According to r2SCAN+rVV10, triclinic C36H20N10O10Pb2 (P-1) has a distance to the next valence band of 0.07 eV.
At the vdW-DF-cx level, tetragonal RuCaO4 (I41/a) shows a net moment of 0.00 μB/atom.